Computed values

formula  space group  system  functional  remark  result
ZnSn(BO₃)₂  R3̄  T = 300 K  r²SCAN  -  κL along a 11 W/(m·K); κL along b 11 W/(m·K); c-axis phonon thermal conductivity kph 8.4 W/(m·K)
amorphous La40Al38Ge22 oxide  -  -  r²SCAN+rVV10  a learned potential made the glass  phonon heat capacity Cv(500 K) in the harmonic approximation 0.532 J/g·K; phonon heat capacity Cv(600 K) in the harmonic approximation 0.552 J/g·K
Sc₆AlN₇  Immm  -  optB86b-vdW  doubtful: it includes the strain energy of another functional's geometry  formation energy per atom -2.01 eV/atom
Ta₂Mo₉  C2/m  [001], [010] shear strain component = +2.25%  vdW-DF3-opt2  -  electronic DOS in a window of about ±0.4 eV centered on the Fermi energy 0.539 states/eV per atom
TcCCl7  P-1  -  r²SCAN+rVV10  the magnetic order is undecided  maximum local magnetic moment 1.46 μ_B; saturation magnetisation μ_0M_s 0.11 T; magnetic energy difference ΔE = E_other − EFM (lowest-energy other order) 0.0 meV per magnetic atom
Sr₁₆V₈O₃₁  P1  -  r²SCAN+U  -  24 component of the elastic stiffness tensor in Voigt notation -3.1 GPa; 25 component of the elastic stiffness tensor in Voigt notation 0.5 GPa; 26 component of the elastic stiffness tensor in Voigt notation 1.8 GPa; 34 component of the elastic stiffness tensor in Voigt notation -4.7 GPa; 35 component of the elastic stiffness tensor in Voigt notation 0.8 GPa; 36 component of the elastic stiffness tensor in Voigt notation -0.4 GPa
SrLaScO₄  I4mm  -  r²SCAN  -  magnitude of the La quadrupole coupling constant 81.6 MHz; highest La NQR frequency 17.5 MHz; Vzz(Sc) 4.45 ×10²¹ V/m²; quadrupole asymmetry parameter for scandium 0.00; magnitude of the Sc quadrupole coupling constant 23.7 MHz; highest Sc NQR frequency 5.08 MHz
paralstonite Ba₀.₅Ca₀.₅CO₃  -  -  r²SCAN  -  calculated lowest direct bandgap 4.79 eV
Sr₃N  P6₃/mcm  -  r²SCAN+rVV10  metallic, and in good metals electrons carry most of the heat  K/G 2.01; longitudinal acoustic velocity 3.28 km/s; transverse sound velocity 1.79 km/s; average acoustic velocity 2.00 km/s; Debye temperature 179 K; minimum lattice thermal conductivity κ_min 0.34 W/(m·K)
ScHf₅Fe₄  P4/mmm  -  r²SCAN  -  Vzz(Sc) -0.93 ×10²¹ V/m²; quadrupole asymmetry parameter for scandium 0.00; magnitude of the Sc quadrupole coupling constant 4.95 MHz; highest Sc NQR frequency 1.06 MHz
TiF4  I4/mmm  -  r²SCAN+rVV10  -  effective hole mass parallel to the ab plane 3.1 m_0; effective mass of holes in the c direction 4.2 m_0
CuPdP₂O₇  C2  -  r²SCAN+U  -  energy above the convex hull 36 meV/atom; density 4.34 g/cc